Ba4CuAgAu2O8 (I4/mmm) / SOGGA (remark: doubtful: it includes the strain energy of another functional's geometry) / ΔEf -1.52 eV atom⁻¹
MgNiO2 (P4/nmm) / r²SCAN+U / shear modulus 122 GPa / Young modulus 300 GPa
a-Lu0.6Ta0.4O1.16N0.5/GaN heterojunction / r²SCAN with hybrid band edges (remark: a learned potential made the glass) / valence-edge offset (hole barrier) 0.073 eV
LaBiS3 (P2_1/m) / r²SCAN+rVV10 / frequency of the highest phonon mode 348 cm-1 / highest LO phonon frequency at Γ 348 cm-1 / mean phonon frequency 159 cm-1 / first-moment Debye temperature 306 K / width of the largest phonon bandgap 0 cm-1 / ZPVE 29.7 meV/atom